First-principles data

crystal & symmetry & functional & result \\
\hline
YRhSn2 & Cmcm & r2SCAN & cell volume 348.2 Å³; number of formula units Z 4 \\
SrLaCo & Cmcm & HSE06 & cell volume 398.3 Å³; number of atoms in the cell 12 \\
Y8C3OS4 & R-3m & r2SCAN & unit cell volume (hexagonal axes) 889.4 Å³; number of atoms in the cell 48 \\
Mn2FeTiO6 & P1 & r²SCAN+U & unit-cell volume (Z = 1) 105.5 Å³ \\
Bi3Se3S & P2_1/m & r²SCAN+rVV10 & unit cell volume (Z = 2) 397.3 Å³ \\
TiNb2Sb & P4_2/mmc & r2SCAN & unit cell volume (8 atoms) 145.3 Å³; volume per atom 18.16 Å³ \\
Y8CuSe7 & Fm-3m & r2SCAN & unit cell volume (64 atoms) 1539 Å³ \\
MgCdSTe & P3m1 & PW91 & unit-cell volume 119.2 Å³; number of formula units Z 1 \\
IrRhZnSn & F-43m & r2SCAN & conventional cell volume 241.7 Å³; number of atoms in the cell 16; volume per atom 15.11 Å³ \\
GaPSe2S2 & C2 & HSEsol & unit cell volume (12 atoms) 286.3 Å³; volume per atom 23.86 Å³ \\
Ni3Cu2Ga & Cmmm & r2SCAN & volume of the unit cell (12 atoms) 134.0 Å³ \\
YMg12 & I4/mmm & r2SCAN & unit-cell volume (26 atoms) 612.8 Å³ \\
TiNb2C2 & C2/m & r2SCAN & unit cell volume (Z = 4) 255.8 Å³ \\
AlMo7Si15PO48 & P1 & r²SCAN+U & volume of the conventional unit cell 843.1 Å³; number of formula units Z 1 \\
gallium antimonide & - & PBEsol & volume of the conventional unit cell 228.6 Å³; number of formula units Z 4 \\
Ba2Cu2ZnO2Te2 & Cmce & HSEsol & unit-cell volume (Z = 4) 729.7 Å³ \\
Zn2InNO2 & Cmc2_1 & MACE-MPA-0 (machine-learned potential) & unit cell volume (24 atoms) 325.9 Å³ \\
Ca2Sn2TeSeO12 & C2 & r2SCAN & volume of the conventional unit cell (36 atoms) 470.9 Å³ \\
Cs2CaPuO6 & Fm-3m & r2SCAN & cell volume 687.6 Å³; number of formula units Z 4; volume per atom 17.19 Å³ \\
CoV3O8 & P1 & r²SCAN+U & unit-cell volume (12 atoms) 260.4 Å³ \\
Ge2As2SeCl4 & Imm2 & r²SCAN+D4 & unit cell volume (18 atoms) 518.6 Å³; volume per atom 28.81 Å³ \\
InGeTe2 & R-3m & PBEsol & volume of the unit cell (hexagonal axes, 12 atoms) 328.7 Å³ \\
BaGa2Se4 & Cccm & HSE06 & unit-cell volume 828.5 Å³; number of formula units Z 4 \\
InGa6Sn2 & C2/m & r2SCAN & unit cell volume (18 atoms) 414.5 Å³ \\